First-principles data

Br4 Li1 Na1 Rb2 in P4mm, no. 99 by GGA-PBEsol -> static k value 9.1
Na1 Nd1 O2 in I4_1/amd, no. 141 by r2SCAN meta-GGA -> static k value 18.7
Ba1 F8 La2 in C2/m, no. 12 by r2SCAN meta-GGA -> static k value 20.2
TiAs2O7 in P21/c by r2SCAN meta-GGA -> static k value 13.3